Calculated properties

Task: estimate the MACE-MPA-0 (machine-learned potential) result for BaCaZrTiO6 [F-43m].
Answer: cell volume 545.1 Å³ and number of atoms in the cell 40

Task: estimate the r²SCAN+U result for cubic Ba₂HfZrO₆ [Fm3̄m].
Answer: unit cell volume (40 atoms) 588.8 Å³

Task: estimate the r2SCAN meta-GGA result for orthorhombic LaNi₂Al₃ [Cmcm].
Answer: unit cell volume (24 atoms) 403.7 Å³

Q: What does HSE06+D3 give for wurtsalt ZnZrN₂?
A: The unit cell volume is 47.60 Å³ and the number of formula units Z is 1.

Q: What does r2SCAN meta-GGA give for K2Mn(SeO3)2 [R-3m]?
A: The volume of the unit cell (hexagonal axes) is 507.9 Å³ and the number of atoms in the cell is 33.

Q: What does r²SCAN+rVV10 give for trigonal CsCu₇Sn₈ [P3̄m1]?
A: The unit cell volume is 343.5 Å³ and the number of atoms in the cell is 16.

Q: What does PET-OMAD-S (machine-learned potential) give for orthorhombic CuAuSn₈ [C222]?
A: The volume of the conventional unit cell (Z = 2) is 480.3 Å³.

Task: estimate the GGA-PBEsol result for ZnS2O7 [P-1].
Answer: cell volume (20 atoms) 271.1 Å³ and volume per atom 13.55 Å³